CaZr4P6O24 (space group R-3), at 300 K | r2SCAN meta-GGA | isochoric heat capacity 1.86 MJ/(m³ K)
AuSeO4 (space group P-1), at 300 K | r²SCAN+rVV10 | isochoric heat capacity 2.03 MJ/(m³ K)
WGdO4Br (space group P-1), at 300 K | r2SCAN meta-GGA | isochoric heat capacity 1.81 MJ/(m³ K)